Rb2AgRhH6 [P-3m1] by DFT (PBEsol) -> lowest optical phonon at the zone centre (negative if imaginary) 11.88 cm⁻¹, mean electronic relative permittivity 3.786, long-wavelength refractive index (mean over directions) 1.946, birefringence (extraordinary less ordinary index) 0.477